Computed values

[r2SCAN] Ni2Rh2GeSi [P4mm]: elastic stiffness C11 = 264 GPa, elastic stiffness C12 = 202 GPa, elastic stiffness C13 = 183 GPa, elastic stiffness C33 = 349 GPa, elastic stiffness C44 = 78.1 GPa, elastic stiffness C66 = 127 GPa
[r2SCAN] Hf4Mn [I4/m]: elastic stiffness C11 = 176 GPa, elastic stiffness C12 = 98.0 GPa, elastic stiffness C13 = 71.3 GPa, elastic stiffness C33 = 251 GPa, elastic stiffness C44 = 48.8 GPa, elastic stiffness C66 = 55.9 GPa
[r2SCAN] Hf4AlC2 [Cmcm]: elastic stiffness C11 = 328 GPa, elastic stiffness C12 = 110 GPa, elastic stiffness C13 = 90.1 GPa, elastic stiffness C22 = 279 GPa, elastic stiffness C23 = 109 GPa, elastic stiffness C33 = 288 GPa
[r2SCAN] ZrNbMn4 [R3m]: elastic stiffness C11 = 222 GPa, elastic stiffness C12 = 13.1 GPa, elastic stiffness C13 = 30.9 GPa, elastic stiffness C33 = 189 GPa, elastic stiffness C44 = 80.2 GPa, elastic stiffness C14 = 4.9 GPa
[r2SCAN] Ti2Ta3W [P-1]: elastic stiffness C24 = -5.1 GPa, elastic stiffness C25 = -1.1 GPa, elastic stiffness C26 = -11.4 GPa, elastic stiffness C34 = -1.2 GPa, elastic stiffness C35 = -1.9 GPa, elastic stiffness C36 = 6.1 GPa
[r2SCAN] Y2AlS [Cmcm]: elastic stiffness C11 = 69.0 GPa, elastic stiffness C12 = 61.1 GPa, elastic stiffness C13 = 78.1 GPa, elastic stiffness C22 = 186 GPa, elastic stiffness C23 = 25.5 GPa, elastic stiffness C33 = 135 GPa
[r2SCAN] LaPtCuGe2 [P4/nmm]: elastic stiffness C11 = 187 GPa, elastic stiffness C12 = 68.4 GPa, elastic stiffness C13 = 94.6 GPa, elastic stiffness C33 = 166 GPa, elastic stiffness C44 = 61.8 GPa, elastic stiffness C66 = 40.6 GPa
[r2SCAN] Ir2In5 [C2/c]: elastic stiffness C11 = 162 GPa, elastic stiffness C12 = 61.7 GPa, elastic stiffness C13 = 92.0 GPa, elastic stiffness C22 = 154 GPa, elastic stiffness C23 = 86.2 GPa, elastic stiffness C33 = 155 GPa
[r2SCAN+U] BaV10O17 [C2/c]: elastic stiffness C44 = 92.5 GPa, elastic stiffness C55 = 65.1 GPa, elastic stiffness C66 = 95.9 GPa, elastic stiffness C15 = 2.6 GPa, elastic stiffness C25 = 6.3 GPa, elastic stiffness C35 = 13.1 GPa
[r2SCAN] ZrAu9 [C2/m]: elastic stiffness C11 = 186 GPa, elastic stiffness C12 = 147 GPa, elastic stiffness C13 = 126 GPa, elastic stiffness C22 = 181 GPa, elastic stiffness C23 = 137 GPa, elastic stiffness C33 = 195 GPa
[r2SCAN+rVV10] Ti2VS6 [P-1]: elastic stiffness C45 = -4.3 GPa, elastic stiffness C46 = 15.8 GPa, elastic stiffness C56 = -5.3 GPa
[r2SCAN] SrLaMg4Pt2 [Amm2]: elastic stiffness C11 = 84.3 GPa, elastic stiffness C12 = 49.3 GPa, elastic stiffness C13 = 27.9 GPa, elastic stiffness C22 = 85.7 GPa, elastic stiffness C23 = 42.5 GPa, elastic stiffness C33 = 80.5 GPa
[r2SCAN+rVV10] (C2H10N2)(C4H2O4) [P-1]: elastic stiffness C24 = 3.7 GPa, elastic stiffness C25 = 8.0 GPa, elastic stiffness C26 = 2.5 GPa, elastic stiffness C34 = -0.6 GPa, elastic stiffness C35 = 5.9 GPa, elastic stiffness C36 = -3.9 GPa
[r2SCAN] Sc5TeSe4 [Immm]: elastic stiffness C44 = 24.0 GPa, elastic stiffness C55 = 84.1 GPa, elastic stiffness C66 = 24.4 GPa
[r2SCAN+rVV10] MnTaS4 [P2/m]: elastic stiffness C11 = 125 GPa, elastic stiffness C12 = 20.7 GPa, elastic stiffness C13 = 10.3 GPa, elastic stiffness C22 = 124 GPa, elastic stiffness C23 = 10.2 GPa, elastic stiffness C33 = 40.7 GPa
[r2SCAN+U] Tutton salt Cs2Ni(SO4)2·6H2O: elastic stiffness C11 = 42.6 GPa, elastic stiffness C12 = 20.4 GPa, elastic stiffness C13 = 25.6 GPa, elastic stiffness C22 = 48.5 GPa, elastic stiffness C23 = 15.3 GPa, elastic stiffness C33 = 44.3 GPa
[r2SCAN] La2Ni2Pd [P4/mbm]: elastic stiffness C11 = 73.4 GPa, elastic stiffness C12 = 74.5 GPa, elastic stiffness C13 = 60.5 GPa, elastic stiffness C33 = 122 GPa, elastic stiffness C44 = 15.9 GPa, elastic stiffness C66 = 14.7 GPa
[r2SCAN] ScTa2Al4 [I4/mmm]: elastic stiffness C11 = 220 GPa, elastic stiffness C12 = 102 GPa, elastic stiffness C13 = 68.6 GPa, elastic stiffness C33 = 274 GPa, elastic stiffness C44 = 90.8 GPa, elastic stiffness C66 = 128 GPa
[r2SCAN] Y2FeIr3 [R-3m]: elastic stiffness C11 = 301 GPa, elastic stiffness C12 = 110 GPa, elastic stiffness C13 = 119 GPa, elastic stiffness C33 = 306 GPa, elastic stiffness C44 = 51.9 GPa, elastic stiffness C14 = 8.5 GPa
[r2SCAN+rVV10] W2SeS3 [P-6m2]: elastic stiffness C11 = 243 GPa, elastic stiffness C12 = 54.7 GPa, elastic stiffness C13 = 10.4 GPa, elastic stiffness C33 = 49.2 GPa, elastic stiffness C44 = 15.9 GPa
[r2SCAN] Ba3Ca2Si2N6 [C2/c]: elastic stiffness C46 = -5.3 GPa
[r2SCAN+rVV10] Tl3YBi2S6 [C2/m]: elastic stiffness C46 = 14.8 GPa
[r2SCAN] GdY15O24 [C2]: elastic stiffness C11 = 240 GPa, elastic stiffness C12 = 112 GPa, elastic stiffness C13 = 92.6 GPa, elastic stiffness C22 = 222 GPa, elastic stiffness C23 = 112 GPa, elastic stiffness C33 = 241 GPa
[r2SCAN] Fe2Co5 [R-3m]: elastic stiffness C11 = 372 GPa, elastic stiffness C12 = 130 GPa, elastic stiffness C13 = 102 GPa, elastic stiffness C33 = 405 GPa, elastic stiffness C44 = 92.5 GPa, elastic stiffness C14 = 37.5 GPa
[r2SCAN+rVV10] CsErNb6Br18 [P-31c]: elastic stiffness C11 = 48.2 GPa, elastic stiffness C12 = 13.9 GPa, elastic stiffness C13 = 12.1 GPa, elastic stiffness C33 = 60.2 GPa, elastic stiffness C44 = 15.3 GPa, elastic stiffness C15 = -3.2 GPa
[r2SCAN+U] Ba3Nb2VO9 [P-3m1]: elastic stiffness C11 = 274 GPa, elastic stiffness C12 = 83.2 GPa, elastic stiffness C13 = 81.8 GPa, elastic stiffness C33 = 275 GPa, elastic stiffness C44 = 95.7 GPa, elastic stiffness C14 = -1.2 GPa
[r2SCAN] LaIr4Ge2 [P4_2/mnm]: elastic stiffness C11 = 275 GPa, elastic stiffness C12 = 187 GPa, elastic stiffness C13 = 136 GPa, elastic stiffness C33 = 373 GPa, elastic stiffness C44 = 72.1 GPa, elastic stiffness C66 = 147 GPa
[r2SCAN+rVV10] C2H7O8PSr [P2_1/c]: elastic stiffness C46 = 2.9 GPa
[r2SCAN+U] MgNiFe4O8 [C2/m]: elastic stiffness C44 = 74.5 GPa, elastic stiffness C55 = 68.6 GPa, elastic stiffness C66 = 82.7 GPa, elastic stiffness C15 = -14.1 GPa, elastic stiffness C25 = 13.2 GPa, elastic stiffness C35 = 3.4 GPa
[r2SCAN] TaZn8 [I4/mmm]: elastic stiffness C11 = 178 GPa, elastic stiffness C12 = 82.5 GPa, elastic stiffness C13 = 84.1 GPa, elastic stiffness C33 = 168 GPa, elastic stiffness C44 = 60.9 GPa, elastic stiffness C66 = 35.1 GPa
[r2SCAN] Zn2(AsO4)(OH) [P-1]: elastic stiffness C44 = 32.8 GPa, elastic stiffness C55 = 32.6 GPa, elastic stiffness C66 = 39.1 GPa, elastic stiffness C14 = 0.2 GPa, elastic stiffness C15 = 17.6 GPa, elastic stiffness C16 = 5.5 GPa
[r2SCAN] Zr3RhO [Cmcm]: elastic stiffness C11 = 267 GPa, elastic stiffness C12 = 127 GPa, elastic stiffness C13 = 117 GPa, elastic stiffness C22 = 245 GPa, elastic stiffness C23 = 113 GPa, elastic stiffness C33 = 274 GPa